Calculations on NaCl-type calcium selenide with vdW-DF-cx yield a lattice constant a of 5.885 Å. When it is measured, a = 5.91 Å (host lattice for dilute Eu2+ doping).
Calculations on TiMnFePt [F-43m] (+0.75% biaxial strain in the (001) plane) with DFT-PBEsol yield a density of 10.91 g/cm³, a mean distance to the nearest neighbour of 2.596 Å, a shortest distance from Pt to its first shell of neighbours of 2.596 Å, a longest distance from Pt to its first shell of neighbours of 2.596 Å and a strain normal to the (001) plane of -1.081 %.
With hybrid DFT (HSE06), we obtain for Ca2BiMnO6 [C2/m] a calculated band gap of 1.7 eV.
With hybrid DFT (HSE06), we obtain for N on O's site in amorphous HfAl2O5 (mean over sites) (remark: this method failed its lab check; a learned potential made the glass) an effective correlation energy U (charge 0) of 0.46 eV.